Computed values

r2SCAN+D4 run on GaAsH2Cl2 in Pmmn finished: unit cell volume (12 atoms) = 254.4 Å³
PET-OMAD-S (machine-learned potential) run on TaSi in P213 finished: unit cell volume (Z = 4) = 124.6 Å³
DFT (r2SCAN) run on MnFeAl2 in Pmmm finished: unit cell volume = 53.00 Å³, number of atoms in the cell = 4
hybrid DFT (HSE06) run on HgZn4S4Te in R3m finished: unit cell volume (hexagonal axes) = 685.0 Å³, number of formula units Z = 3
hybrid DFT (HSE06) run on Rb2LiCoCl6 in P-3m1 finished: unit cell volume = 257.6 Å³, number of formula units Z = 1, volume per atom = 25.76 Å³
rev-vdW-DF2 run on Cu(SCN)2 in P-1 finished: unit cell volume = 119.1 Å³, number of formula units Z = 1, volume per atom = 17.01 Å³
r2SCAN+rVV10 run on Cu2ZnSiS4 in Pmn21 finished: unit cell volume = 283.4 Å³, number of formula units Z = 2
DFT (r2SCAN) run on ScNiC2 in Amm2 finished: unit cell volume (Z = 2) = 84.60 Å³, volume per atom = 10.57 Å³